{"compound": "alpha-gallium nitride", "system": "pair made of a calcium atom occupying a gallium lattice site and a calcium atom occupying a gallium lattice site (Ca_Ga–Ca_Ga)", "method": "HSE06", "remark": "the host may rearrange around Ca_Ga–Ca_Ga(+1)", "transition level above valence band (+1/-1) [eV]": 0.52, "transition level below conduction band (+1/-1) [eV]": 2.68}
{"compound": "a-In2O3", "system": "oxygen vacancy (V_O), mean of the individual site values", "method": "r2SCAN", "remark": "the same calculation in HSE06 failed its lab check; a learned potential made the glass", "transition level above valence band (+2/0) [eV]": 1.93}
{"compound": "baddeleyite-type hafnium oxide", "system": "pair made of a sulfur atom occupying an oxygen lattice site and a tin atom occupying a hafnium lattice site (S_O–Sn_Hf)", "method": "PBE0", "remark": "a level of S_O–Sn_Hf may be missing", "transition level above valence band (+4/+2) [eV]": 1.94, "transition level above valence band (+2/0) [eV]": 2.18, "transition level above valence band (0/-2) [eV]": 4.99}
{"compound": "calcium selenate (CaSeO4)", "space_group": "I4_1/a", "system": "cobalt atom occupying a calcium lattice site (Co_Ca)", "method": "HSE06", "remark": "further charges may be stable", "transition level above valence band (+3/+1) [eV]": 0.03, "transition level below conduction band (+3/+1) [eV]": 5.75, "transition level above valence band (+1/0) [eV]": 0.48, "transition level below conduction band (+1/0) [eV]": 5.30, "transition level above valence band (0/-2) [eV]": 4.40, "transition level below conduction band (0/-2) [eV]": 1.37}
{"compound": "olivine-type Mg2GeSe4", "system": "interstitial hydrogen (H_i)", "method": "DD-RSH-CAM", "transition level above valence band (+1/-1) [eV]": 2.12, "transition level below conduction band (+1/-1) [eV]": 0.81}
{"compound": "Cu2CdGeTe2Se2", "space_group": "C2", "system": "copper vacancy (V_Cu)", "method": "HSE06", "transition level above valence band (0/-1) [eV]": 0.04, "transition level below conduction band (0/-1) [eV]": 0.75}
{"compound": "Rb2Cd(SeO3)2", "space_group": "R-3m", "system": "oxygen vacancy (V_O)", "method": "DD-RSH-CAM", "transition level above valence band (-1/-2) [eV]": 6.21, "transition level below conduction band (-1/-2) [eV]": 1.30}
{"compound": "calcium peroxide (CaO2)", "space_group": "C2/c", "system": "chlorine atom occupying an oxygen lattice site (Cl_O)", "method": "r2SCAN with HSE06 band edges", "transition level above valence band (+1/0) [eV]": 1.27, "transition level below conduction band (+1/0) [eV]": 3.90, "transition level above valence band (0/-1) [eV]": 1.82, "transition level below conduction band (0/-1) [eV]": 3.35}
{"compound": "chalcopyrite magnesium germanium arsenide", "system": "arsenic antisite on the germanium site (As_Ge)", "method": "r2SCAN with HSE06 band edges", "transition level above valence band (+1/0) [eV]": 0.97, "transition level below conduction band (+1/0) [eV]": 0.54, "transition level above valence band (0/-1) [eV]": 1.37, "transition level below conduction band (0/-1) [eV]": 0.14}
{"compound": "MgGa2O4", "space_group": "P4122", "system": "interstitial O", "method": "HSE06", "remark": "further charges may be stable", "transition level above valence band (+1/0) [eV]": 1.39, "transition level below conduction band (+1/0) [eV]": 3.37, "transition level above valence band (0/-2) [eV]": 4.06, "transition level below conduction band (0/-2) [eV]": 0.69}
{"compound": "CaGeSiO5", "space_group": "C2/c", "system": "silicon vacancy (V_Si)", "method": "r2SCAN with HSE06 band edges", "remark": "further charges may be stable", "transition level above valence band (+3/+2) [eV]": 0.43, "transition level below conduction band (+3/+2) [eV]": 5.29, "transition level above valence band (+2/+1) [eV]": 1.72, "transition level below conduction band (+2/+1) [eV]": 4.00, "transition level above valence band (+1/0) [eV]": 2.33, "transition level below conduction band (+1/0) [eV]": 3.39}
{"compound": "CuNb13O33", "space_group": "C2/m", "system": "magnesium atom occupying a copper lattice site (Mg_Cu)", "method": "HSE06", "remark": "By its imaginary polar vibration the perfect crystal would distort at 0 K, and these numbers are for the undistorted form", "transition level above valence band (+1/0) [eV]": 1.97, "transition level below conduction band (+1/0) [eV]": 0.00}
{"compound": "As2O5", "space_group": "P41212", "system": "Si on As's site, site 4a at 0.72 0.72 0", "method": "HSE06", "remark": "further charges may be stable", "transition level above valence band (0/-1) [eV]": 0.75, "transition level below conduction band (0/-1) [eV]": 2.94}
{"compound": "sinnerite (Cu6As4S9)", "system": "arsenic vacancy (V_As), Wyckoff site 1a, x = 0.26, y = 0.75, z = 1.0", "method": "r2SCAN with HSE06 band edges", "remark": "further charges may be stable", "transition level above valence band (+1/-1) [eV]": 0.16, "transition level below conduction band (+1/-1) [eV]": 0.95, "transition level above valence band (-1/-2) [eV]": 0.47, "transition level below conduction band (-1/-2) [eV]": 0.64}
{"compound": "SrCaSi", "space_group": "Pnma", "system": "P on Si's site", "method": "r2SCAN with HSE06 band edges", "remark": "further charges may be stable", "transition level above valence band (+1/0) [eV]": 0.85, "transition level below conduction band (+1/0) [eV]": 0.01}
{"compound": "CaPdP2O7", "space_group": "Imma", "system": "carbon atom occupying an oxygen lattice site (C_O), 16j, frac. coords. 0.22 0.14 0.44", "method": "HSE06", "remark": "further charges may be stable", "transition level above valence band (0/-1) [eV]": 1.58, "transition level below conduction band (0/-1) [eV]": 0.79}
{"compound": "Hf2ON2", "space_group": "P1", "system": "interstitial Hf", "method": "r2SCAN with HSE06 band edges", "remark": "further charges may be stable", "transition level above valence band (-3/-4) [eV]": 3.12, "transition level below conduction band (-3/-4) [eV]": 0.04}
{"compound": "titanite-type CaAlTaO5", "system": "manganese atom occupying a tantalum lattice site (Mn_Ta)", "method": "r2SCAN with HSE06 band edges", "transition level above valence band (-2/-3) [eV]": 4.62, "transition level below conduction band (-2/-3) [eV]": 0.92}
{"compound": "β-silicon nitride", "space_group": "P6_3/m", "system": "pair made of a carbon atom occupying a nitrogen lattice site and interstitial oxygen (C_N–O_i)", "method": "HSE06", "transition level above valence band (+2/+1) [eV]": 0.60, "transition level below conduction band (+2/+1) [eV]": 5.17, "transition level above valence band (+1/0) [eV]": 1.29, "transition level below conduction band (+1/0) [eV]": 4.49, "transition level above valence band (0/-1) [eV]": 1.43, "transition level below conduction band (0/-1) [eV]": 4.35}
{"compound": "orthorhombic dicalcium silicide", "system": "nickel atom occupying a calcium lattice site (Ni_Ca), multiplicity 4, Wyckoff letter c, fractional position 0.15, 0.25, 0.58", "method": "r2SCAN with HSE06 band edges", "transition level above valence band (0/-1) [eV]": 0.33, "transition level below conduction band (0/-1) [eV]": 0.38}
{"compound": "Ag10Si3S11", "space_group": "P-1", "system": "interstitial hydrogen (H_i)", "method": "r2SCAN with HSE06 band edges", "transition level above valence band (+1/-1) [eV]": 1.23, "transition level below conduction band (+1/-1) [eV]": 0.78}
{"compound": "Sr3In2P4", "space_group": "Pnnm", "system": "indium self-interstitial (In_i)", "method": "r2SCAN+rVV10 with HSE06 band edges", "transition level above valence band (+1/0) [eV]": 1.32, "transition level below conduction band (+1/0) [eV]": 0.01}
{"compound": "Zn5Te4S", "space_group": "Imm2", "system": "tellurium vacancy (V_Te), Wyckoff 4d, x = 0, y = 0.3, z = 0.29", "method": "HSE06", "transition level above valence band (+2/0) [eV]": 0.64, "transition level below conduction band (+2/0) [eV]": 1.33, "transition level above valence band (0/-2) [eV]": 1.63, "transition level below conduction band (0/-2) [eV]": 0.34}
{"compound": "Mg5(BO3)3F", "space_group": "Pnma", "system": "fluorine antisite on the oxygen site (F_O), 8d site (0.01, 0.14, 0.81)", "method": "HSE06", "transition level above valence band (+1/-1) [eV]": 5.03, "transition level below conduction band (+1/-1) [eV]": 2.24}